r2SCAN+rVV10 and r2SCAN run on AgMg2InSe4 [I-42m] finished: electron Fröhlich parameter α_e = 0.479, e⁻ polaron binding energy = 15 meV, conduction-band polaron mass = 0.18 m₀, hole Fröhlich parameter α_h = 1.15, polaron binding energy for holes = 36 meV, averaged LO-phonon energy E_LO = 31 meV
r2SCAN meta-GGA run on Sr2Zn2O2TeSe [P3m1] finished: electron Fröhlich parameter α_e = 1.05, e⁻ polaron binding energy = 36 meV, conduction-band polaron mass = 0.28 m₀, hole Fröhlich parameter α_h = 1.94, polaron binding energy for holes = 68 meV
r2SCAN meta-GGA run on LiLa2TaO6 [P21/c] finished: electron Fröhlich parameter α_e = 4.66, e⁻ polaron binding energy = 337 meV, averaged LO-phonon energy E_LO = 68 meV
r2SCAN meta-GGA run on La3CuSiS7 [P63] finished: electron Fröhlich parameter α_e = 1.73, e⁻ polaron binding energy = 57 meV, conduction-band polaron mass = 1.3 m₀, hole Fröhlich parameter α_h = 2.65, polaron binding energy for holes = 87 meV
r2SCAN meta-GGA run on Pt2Sc2O7 [Fd-3m] finished: electron Fröhlich parameter α_e = 1.61, e⁻ polaron binding energy = 84 meV, conduction-band polaron mass = 1.5 m₀, hole Fröhlich parameter α_h = 2.01, polaron binding energy for holes = 106 meV, hole polaron effective mass = 2.5 m₀
r2SCAN+rVV10 and r2SCAN run on HgZn3Se4 [Pmn21] finished: electron Fröhlich parameter α_e = 0.398, e⁻ polaron binding energy = 9.2 meV, conduction-band polaron mass = 0.10 m₀, hole Fröhlich parameter α_h = 0.947, polaron binding energy for holes = 22 meV, averaged LO-phonon energy E_LO = 23 meV
r2SCAN meta-GGA run on Y4N2Te2S [C2/m] finished: electron Fröhlich parameter α_e = 1.35, e⁻ polaron binding energy = 55 meV, conduction-band polaron mass = 0.86 m₀, hole Fröhlich parameter α_h = 1.13, polaron binding energy for holes = 46 meV, hole polaron effective mass = 0.52 m₀
r2SCAN+rVV10 and r2SCAN run on Cs2S3 [Cmc21] finished: electron Fröhlich parameter α_e = 3.21, e⁻ polaron binding energy = 55 meV, conduction-band polaron mass = 1.6 m₀, hole Fröhlich parameter α_h = 6.84, averaged LO-phonon energy E_LO = 16 meV
r2SCAN meta-GGA run on Sr6YRh(BO3)6 [R-3] finished: electron Fröhlich parameter α_e = 8.66, hole Fröhlich parameter α_h = 13.8, averaged LO-phonon energy E_LO = 53 meV